DFT results

According to r2SCAN+U, V3O5F3 (space group Cc) has an energy above hull (E_hull) of 60 meV atom⁻¹ and a D_calc of 3.91 g/cc.

According to r2SCAN+rVV10, Cs4PtP2S8 (space group P-1) has an energy above hull (E_hull) of 0.0 meV atom⁻¹, a cohesion energy of 3.77 eV/atom, a D_calc of 3.85 g/cc and an E_form (SOC) of -1.035 eV/atom.

According to r2SCAN+rVV10, monoclinic BiFeO (space group P2/c) has an energy above hull (E_hull) of 233 meV atom⁻¹, a cohesion energy of 4.19 eV/atom, a D_calc of 8.45 g/cc and an E_form (SOC) of -0.746 eV/atom.

According to r2SCAN+rVV10, C12H17NS (space group P21) has an energy above hull (E_hull) of 112 meV atom⁻¹, a cohesion energy of 4.61 eV/atom and a D_calc of 1.28 g/cc.

At the r2SCAN meta-GGA level, RbPH2 (space group C2/c) shows an energy above hull (E_hull) of 0.0 meV atom⁻¹, a cohesion energy of 2.56 eV/atom and a D_calc of 2.17 g/cc.

According to r2SCAN+U, rhombohedral PaV₃O₆ (space group R3) has an energy above hull (E_hull) of 39 meV atom⁻¹, a D_calc of 6.80 g/cc and an E_form (SOC) of -2.858 eV/atom.

At the r2SCAN+rVV10 level, tetragonal CH₃EuO₇S (space group P4₃) shows an energy above hull (E_hull) of 43 meV atom⁻¹, a cohesion energy of 4.77 eV/atom and a D_calc of 3.78 g/cc.

At the r2SCAN+rVV10 level, monoclinic C₈H₈CuN₁₀O₄ (space group P2₁/c) shows an energy above hull (E_hull) of 445 meV atom⁻¹, a cohesion energy of 4.65 eV/atom and a D_calc of 1.97 g/cc.

At the r2SCAN+rVV10 level, triclinic C₁₆H₂₀N₁₀O₈Zn (space group P1̄) shows an energy above hull (E_hull) of 223 meV atom⁻¹, a cohesion energy of 4.75 eV/atom and a D_calc of 1.58 g/cc.

According to r2SCAN+rVV10, triclinic C₃₆H₃₄CoN₂O₆ (space group P1̄) has an energy above hull (E_hull) of 167 meV atom⁻¹, a cohesion energy of 5.10 eV/atom and a D_calc of 1.45 g/cc.

At the r2SCAN+U level, tetragonal InGaNpCl₆ (space group P4₂nm) shows an energy above hull (E_hull) of 192 meV atom⁻¹ and a D_calc of 3.39 g/cc.

According to r2SCAN meta-GGA, orthorhombic Ba₅PuN₄H₂ (space group Amm2) has an energy above hull (E_hull) of 30 meV atom⁻¹, a cohesion energy of 3.93 eV/atom, a D_calc of 5.84 g/cc and an E_form (SOC) of -0.841 eV/atom.

According to r2SCAN+rVV10, triclinic C₁₅H₁₇N₃OS (space group P1̄) has an energy above hull (E_hull) of 213 meV atom⁻¹, a cohesion energy of 4.81 eV/atom and a D_calc of 1.40 g/cc.

At the r2SCAN meta-GGA level, triclinic CuCd₂V₂O₈ (space group P1̄) shows an energy above hull (E_hull) of 18 meV atom⁻¹, a cohesion energy of 4.87 eV/atom and a D_calc of 5.07 g/cc.

According to r2SCAN meta-GGA, tetragonal Na₅Cm₄Si₄O₁₆F (space group I4̄) has an energy above hull (E_hull) of 0.0 meV atom⁻¹, a cohesion energy of 5.93 eV/atom, a D_calc of 6.42 g/cc, a total magnetic moment of 0.00 μB per formula unit and an E_form (SOC) of -3.064 eV/atom.

At the r2SCAN meta-GGA level, Na3YNp2S6 (space group C2/m) shows an energy above hull (E_hull) of 0.0 meV atom⁻¹, a cohesion energy of 4.82 eV/atom, a D_calc of 4.83 g/cc and an E_form (SOC) of -1.939 eV/atom.

According to r2SCAN meta-GGA, monoclinic palladium(II) selenate (space group C2/c) has an energy above hull (E_hull) of 77 meV atom⁻¹, a cohesion energy of 3.55 eV/atom and a D_calc of 4.49 g/cc.

At the r2SCAN+rVV10 level, orthorhombic Cs₂BeHfS₄ (space group Fddd) shows an energy above hull (E_hull) of 85 meV atom⁻¹, a cohesion energy of 4.62 eV/atom, a D_calc of 3.94 g/cc and an E_form (SOC) of -1.562 eV/atom.

At the r2SCAN+rVV10 level, monoclinic HgAl₂Br₈ (space group C2/m) shows an energy above hull (E_hull) of 12 meV atom⁻¹, a cohesion energy of 2.87 eV/atom, a D_calc of 4.25 g/cc and an E_form (SOC) of -1.036 eV/atom.

According to r2SCAN+U, K2NpMoO6 (space group I4/mmm) has an energy above hull (E_hull) of 168 meV atom⁻¹ and a D_calc of 6.08 g/cc.

At the r2SCAN+rVV10 level, C24H36N2NiO8 (space group P1) shows an energy above hull (E_hull) of 135 meV atom⁻¹, a cohesion energy of 4.65 eV/atom and a D_calc of 1.47 g/cc.

At the r2SCAN+rVV10 level, C12H12Cu2O4S4 (space group P21/c) shows an energy above hull (E_hull) of 230 meV atom⁻¹, a cohesion energy of 4.71 eV/atom and a D_calc of 2.02 g/cc.

According to r2SCAN+rVV10, tetragonal Rb₂PoI₆ (space group I4/m) has an energy above hull (E_hull) of 0.0 meV atom⁻¹, a cohesion energy of 2.37 eV/atom, a D_calc of 4.82 g/cc and an E_form (SOC) of -0.897 eV/atom.

According to r2SCAN meta-GGA, Sc3AlC3 (space group Pnma) has an energy above hull (E_hull) of 22 meV atom⁻¹, a cohesion energy of 6.10 eV/atom and a D_calc of 3.68 g/cc.